At the band alignment (HSE06, as a correction to r2SCAN+rVV10) level, the (001) surface of lead uranium oxide Pb2UO5 in P2_1/c (remark: a learned potential puts a cut that couldn't be used 0.14 J/m² lower) shows a HER driving force of conduction-band electrons at pH 7 from HSE06 of 2.05 eV, a band-edge overpotential for oxygen evolution χ(O₂) at pH 7 (HSE06) of -0.14 eV and a min(HER margin, OER margin) at pH = 7 (HSE06, most stable surface) of -0.14 eV.